MgZnI<sub>2</sub> (space group P6<sub>3</sub>/mmc); DFT (r2SCAN); unit-cell volume: 345.6 Å³; number of formula units Z: 2; volume per atom: 43.19 Å³
BaLaCuTe<sub>2</sub>Se (space group Cmcm); r2SCAN+rVV10; conventional cell volume (Z = 4): 736.3 Å³
CoPt<sub>5</sub> (space group Amm2); DFT (PBEsol); unit-cell volume: 174.3 Å³; number of formula units Z: 2; volume per atom: 14.53 Å³
BiSCl (space group P3m1); r2SCAN+D3(BJ); unit cell volume: 84.11 Å³; number of atoms in the cell: 3
UNi<sub>2</sub>Sn (space group Fm-3m); DFT-LDA; volume of the conventional unit cell: 253.1 Å³; number of atoms in the cell: 16
Ba<sub>2</sub>TiO<sub>4</sub> (space group I4/mmm); PET-OMat-S (machine-learned potential); cell volume: 221.4 Å³; number of formula units Z: 2
Sn<sub>6</sub>Cd<sub>2</sub>TeSe<sub>7</sub> (space group I4/mmm); PET-OMAD-S (machine-learned potential); cell volume V: 827.3 Å³; number of formula units Z: 2; volume per atom: 25.85 Å³
CH<sub>2</sub>ClI (space group Pna2<sub>1</sub>); r2SCAN+rVV10 (remark: doubtful: it relaxed to a cell whose proportions differ from the given one's by over 8%); volume of the unit cell: 772.5 Å³; number of atoms in the cell: 40
α-Si<sub>3</sub>N<sub>4</sub>; PET-OMat-S (machine-learned potential); unit cell volume (28 atoms): 298.7 Å³; volume per atom: 10.67 Å³
InGa5B2N8 (space group R3m); DFT (PBEsol); unit cell volume (hexagonal axes): 502.6 Å³; number of formula units Z: 3
BaPdGaSi2 (space group I4mm); DFT (r2SCAN); unit cell volume: 207.2 Å³; number of atoms in the cell: 10
HfCl (space group R-3m); DFT (PBE); unit cell volume (hexagonal axes): 298.8 Å³; number of formula units Z: 6
Si3GeO8 (space group C2); rigid-ion Morse (force field); cell volume V: 347.6 Å³; number of atoms in the cell: 24
Ti2BiO (space group Cmmm); DFT (r2SCAN); cell volume V: 318.6 Å³; number of formula units Z: 4; volume per atom: 19.91 Å³
NdCuSi (space group P6<sub>3</sub>/mmc); PBEsol+U; unit-cell volume: 117.3 Å³; number of atoms in the cell: 6
VWPt2 (space group C2/m); HISS; volume of the conventional unit cell (Z = 2): 115.3 Å³; volume per atom: 14.41 Å³